1. TiHfSe4 [Imma]: PET-MAD-S 1.6 (machine-learned potential) unit cell volume 575.5 Å³, number of atoms in the cell 24
2. La₂Au₂GeIn [P3m1]: PET-OMat-S (machine-learned potential) unit cell volume (Z = 1) 152.0 Å³
3. NaGd₂AsS₂ [P3̄m1]: PBE unit cell volume 146.0 Å³, number of formula units Z 1
4. ZnAl₃₁As₃₁Po [Cm]: r²SCANh unit-cell volume 2944 Å³, number of atoms in the cell 128